DFT results

MoP2O7 (space group P2_1, No. 4) by r2SCAN+U => formation energy -2.3 eV per atom
CsNbWO6 (space group Ima2, No. 46) by r2SCAN => formation energy -2.7 eV per atom
YAlSi (space group Cmcm) by r2SCAN => formation energy -0.7 eV per atom
KAsF6 (space group R-3, No. 148) by r2SCAN+rVV10 => formation energy -2.6 eV per atom
Zn2VN3 (space group Cmc2_1, No. 36) by r2SCAN+rVV10 => formation energy -0.6 eV per atom
MgZnS2 (space group P3m1, No. 156) by PBE => formation energy -1.1 eV per atom
NdSn4Sb4 (space group R-3m, No. 166) by PBEsol => formation energy -0.2 eV per atom
NbVO2 (space group Cmmm, No. 65) by r2SCAN => formation energy -2.2 eV per atom
Ca8Au3 (space group R-3m, No. 166) by r2SCAN => formation energy -0.5 eV per atom
KTlO2 (space group R-3m, No. 166) by r2SCAN+rVV10 => formation energy -1.2 eV per atom
LiFeO2 (space group Pbcn, No. 60) by r2SCAN+U => formation energy -1.9 eV per atom; vs lab value: LiFeO2 (cubic, Fm-3m): formation enthalpy -769 kJ/mol, or -1.993 eV/atom (298 K)
V(OH)2 (space group C2/m, No. 12) by r2SCAN+rVV10 => formation energy -1.6 eV per atom